DFT results

WTe2/WSi2N4 vdW heterojunction; r2SCAN+rVV10; adhesion energy: 19.20 meV/Å^2; interfacial distance: 3.61 Å; interfacial dipole step ΔV: 0.143 eV
PtS2/HfSeS vdW heterojunction; r2SCAN+rVV10; adhesion energy: 14.15 meV/Å^2; interfacial distance: 3.341 Å; interfacial dipole step ΔV: 0.01 eV